AgCo3Pd2Se8 (R3m)
functional: DFT (r2SCAN)
nearest-neighbour bond length d(Co–Se): 2.36 Å
nearest-neighbour bond length d(Pd–Se): 2.47 Å
nearest-neighbour bond length d(Ag–Se): 2.50 Å

monoclinic SrAg₂Sn₂ (C2/m)
functional: DFT (r2SCAN)
nearest-neighbour bond length d(Ag–Sn): 2.78 Å
nearest-neighbour bond length d(Sr–Sn): 3.57 Å

monoclinic La₂Ta₃Si₄ (P2₁/c)
functional: DFT (r2SCAN)
shortest Si–Si distance: 2.56 Å
nearest-neighbour bond length d(Ta–Si): 2.59 Å
nearest-neighbour bond length d(La–Si): 2.92 Å

NaPu(PO4)2 (C2/m)
functional: DFT (r2SCAN)
nearest-neighbour bond length d(P–O): 1.47 Å
nearest-neighbour bond length d(Pu–O): 2.11 Å
nearest-neighbour bond length d(Na–O): 2.27 Å

AgGe5Te6 (C2/m)
functional: r2SCAN+rVV10
nearest-neighbour bond length d(Ge–Te): 2.87 Å
nearest-neighbour bond length d(Ag–Te): 2.92 Å

orthorhombic RhPTe (Pca2₁)
functional: DFT (r2SCAN)
nearest-neighbour bond length d(Rh–P): 2.38 Å
nearest-neighbour bond length d(P–Te): 2.51 Å

orthorhombic HfPd₂ (Cmcm)
functional: DFT (r2SCAN)
nearest-neighbour bond length d(Hf–Pd): 2.72 Å

tetragonal AgSn₅As₄ (I4/mmm)
functional: DFT (r2SCAN)
nearest-neighbour bond length d(Sn–As): 2.81 Å
nearest-neighbour bond length d(Ag–Sn): 2.87 Å

tetragonal NaYCr₂O₈ (I4̄m2)
functional: DFT (r2SCAN)
nearest-neighbour bond length d(Cr–O): 1.64 Å
nearest-neighbour bond length d(Y–O): 2.32 Å
nearest-neighbour bond length d(Na–O): 2.36 Å

AlGe (Imm2)
functional: DFT (r2SCAN)
nearest-neighbour bond length d(Al–Ge): 2.49 Å

monoclinic KLiRhF₅ (C2/c)
functional: DFT (r2SCAN)
nearest-neighbour bond length d(Li–F): 1.85 Å
nearest-neighbour bond length d(Rh–F): 1.98 Å
nearest-neighbour bond length d(K–F): 2.58 Å

hexagonal CaHg₃ (P6₃/mmc)
functional: DFT (r2SCAN)
shortest Hg–Hg distance: 3.15 Å
nearest-neighbour bond length d(Ca–Hg): 3.21 Å